DFT results

loellingite iron diarsenide (010) grown on cubic lanthanum aluminate (110) by r2SCAN+rVV10 => interface separation energy 1.29 J/m^2, shortest distance across the interface 2.12 angstrom, interface dipole Δ 0.52 eV
cubic ZrRu(110) grown on fcc copper(111), coincidence cell 2 by r2SCAN+rVV10 => interface separation energy 3.59 J/m^2, shortest distance across the interface 2.52 angstrom, work function of ZrRu minus that of Cu -0.650 eV
cubic Nb3Al2C(110) grown on cubic SiGe(110) by r2SCAN+rVV10 (remark: this method failed a lab check: work of separation) => interface separation energy 2.74 J/m^2
cadmium(0001) on calcium oxide (110) (rock salt structure) by r2SCAN+rVV10 (remark: this method failed a lab check: a work of adhesion's change between two substrates) => work of interfacial separation per unit area 1.17 J/m^2, work of adhesion (limited to the metal's work of cohesion) 0.92 J/m^2, Young contact angle θ_Y 0 degrees
P6/mmm AlB2(0001) on P21 Te2O5(001) by r2SCAN+rVV10 (remark: this method failed a lab check: work of separation) => interface separation energy 2.18 J/m^2
Pd(001) on SrO(001) (rock salt structure) by r2SCAN+rVV10 (remark: this method failed a lab check: a work of adhesion's change between two substrates) => work of interfacial separation per unit area 1.16 J/m^2, work of adhesion (limited to the metal's work of cohesion) 1.16 J/m^2, Young contact angle θ_Y 117 degrees
rock-salt holmium arsenide (100) grown on cubic zinc diselenide (100), coincidence cell 2 by r2SCAN+rVV10 (remark: this method failed a lab check: work of separation) => interface separation energy 0.618 J/m^2
monoclinic AlWO4(20-1) grown on tetragonal AlInP2(100) [zincblende (110)] by r2SCAN+rVV10 => interface separation energy 0.863 J/m^2, shortest distance across the interface 1.67 angstrom
cubic strontium titanate (100) grown on rhombohedral NaHoS2(10-14) by r2SCAN+rVV10 => interface separation energy 1.76 J/m^2, shortest distance across the interface 2.39 angstrom, interface dipole Δ -0.459 eV
Pm-3m CoGa(110) on R-3c LaCuO3(10-14) by r2SCAN+rVV10 => interface separation energy 2.18 J/m^2, shortest distance across the interface 1.87 angstrom, work function of CoGa minus that of LaCuO3 -1.01 eV
copper(111) on zirconia(110) (polar orthorhombic hafnia structure) by r2SCAN+rVV10 (remark: this method failed a lab check: a work of adhesion's change between two substrates) => work of interfacial separation per unit area 1.31 J/m^2, work of adhesion (limited to the metal's work of cohesion) 1.31 J/m^2, Young contact angle θ_Y 107 degrees; vs experimental value: Cu on ZrO2: work of adhesion 0.65 J/m² (liquid metal)
bcc tungsten(110) grown on tetragonal AlInAs2(001) [zincblende (100)] by r2SCAN+rVV10 (remark: this method failed a lab check: work of separation) => interface separation energy 2.34 J/m^2
Pna21 BeSiN2(010) on Fm-3m Na2Te(110) by r2SCAN+rVV10 => interface separation energy 0.59 J/m^2, shortest distance across the interface 2.39 angstrom, interface dipole Δ 1.22 eV
titanium nitride (001) on magnesium titanate (10−14) (ilmenite structure) by r2SCAN+rVV10 (remark: this method failed a lab check: a work of adhesion's change between two substrates) => work of interfacial separation per unit area 0.85 J/m^2, work of adhesion (limited to the metal's work of cohesion) 0.85 J/m^2, Young contact angle θ_Y 122 degrees
cubic tantalum nitride (100) grown on hexagonal zirconium(10-11) by r2SCAN+rVV10 => interface separation energy 3.84 J/m^2, shortest distance across the interface 2.21 angstrom, work function of TaN minus that of Zr -0.81 eV
C2/m Al2O3(100) on C2/m AlNbO4(001) by r2SCAN+rVV10 => interface separation energy 1.32 J/m^2, shortest distance across the interface 1.85 angstrom, interface dipole Δ -0.409 eV